First-principles data

Al₃CuRh in I4mm by PBEsol+DMFT -> electronic heat capacity coefficient γ 3.930 mJ/(mol K²)